Simulation summary

r²SCAN predicts that the (110) facet of Al2 As4 Mg1 Si1 (#31) has a surface energy of 0.7 J/m2.
r²SCAN predicts that the (001) facet of Nb1 Si1 Y1 (#139) (d_slab = 15.5 Å) has a surface energy of 0.8 J/m2.
r²SCAN gives the (110) surface of LaAg2In (Fm-3m) (ending in LaAg2In over LaAg2In) a surface energy of 1.0 J/m2.
r²SCAN gives the (10-10) facet of wurtzite MgSe a surface energy of 0.5 J/m2.
HSE predicts that the (11-20) facet of Ni1 Ru1 (#156) (d_slab = 6.6 Å) (remark: doubtful: it includes the strain energy of another functional's geometry) has a surface energy of 2.9 J/m2.
r2SCAN+rVV10 gives the (110) facet of Cd1 Mg2 S2 Se1 (#36) (top layer MgS, then CdSe) a surface energy of 0.6 J/m2.
r2SCAN+rVV10 gives the (111) facet of Pd1 Si1 Te2 (#122) a surface energy of 0.3 J/m2.
r2SCAN+U gives the (12-1) facet of Cr4 La4 O11 (#6) a surface energy of 1.3 J/m2.
r²SCAN gives the (02-3) facet of La8 O24 Rh1 Sc7 (#2) a surface energy of 1.3 J/m2.
r2SCAN+rVV10 gives the (041) facet of Al2 Ni5 Zn1 (#55) (non-spin-polarized) a surface energy of 2.3 J/m2.
r2SCAN+U gives the (111) facet of Ba1 Ca1 F7 Fe1 (#13) (top layer F, then 3 F) a surface energy of 0.4 J/m2.
r²SCAN gives the (113) surface of Zr2GaSi3 (Amm2) a surface energy of 1.6 J/m2.
r²SCAN gives the (221) surface of Mg3HfPt4 (Pmma) a surface energy of 1.4 J/m2.
r²SCAN gives the (211) facet of defect pyrochlore CsTaTeO6 (#74) (remark: may be polar) a surface energy of 1.2 J/m2.
r2SCAN+rVV10 predicts that the (11-20) facet of Al2 C4 Mg1 N8 (#166) has a surface energy of 0.5 J/m2.
GGA-PBEsol predicts that the (110) facet of Au1 Ni3 Zn2 (#123) (d_slab = 7.9 Å) has a surface energy of 1.7 J/m2.
optPBE-vdW gives the (11-20) surface of Pb2O3 (R-3) (11.5 Å film) (remark: doubtful: it includes the strain energy of another functional's geometry) a surface energy of 0.7 J/m2.
r²SCAN predicts that the (013) facet of Mg1 P1 Sb1 Si1 (#24) has a surface energy of 0.6 J/m2.
r²SCAN gives the (10-12) facet of Al1 Co3 Sc2 (#194) a surface energy of 1.9 J/m2.
r²SCAN predicts that the (110) facet of Ba2 Ge4 Pd5 (#64) (top layer Pd, then Ge and Ba) has a surface energy of 0.9 J/m2.
r2SCAN+rVV10 gives the (10-11) surface of hcp Cu (P63/mmc) a surface energy of 2.0 J/m2. Measurements on Cu (Fm-3m) find a mean surface energy of 1.65 J/m² (solid-vapour).
r2SCAN+U gives the (11-1) surface of CaMnSi2O6 (C2/c) a surface energy of 1.0 J/m2.
r²SCAN predicts that the (21-30) facet of Al5 W1 (#182) has a surface energy of 1.7 J/m2.
GGA-PBEsol gives the (001) facet of Ag2 F5 Zn1 (#63) (d_slab = 15.9 Å) a surface energy of 0.2 J/m2.